Computed values

* orthorhombic Pb2Sb2O7 (space group Ima2, no. 46): r2SCAN with spin–orbit coupling spin splitting of the valence band 0.00 meV, conduction-electron spin splitting 34 meV